Calculated properties

* monoclinic Ba$_2$CaUO$_6$ (C2/m, monoclinic), U vacancy defect: r²SCAN with HSE06 band edges (remark: further charges may be stable) (4+/3+) transition level above the valence band 0.17 eV, (4+/3+) transition level below the conduction band 3.94 eV, (3+/2+) triple donor level above the valence band 1.01 eV, (3+/2+) triple donor level below the conduction band 3.10 eV, (2+/0) transition level above the valence band 2.01 eV, (2+/0) transition level below the conduction band 2.10 eV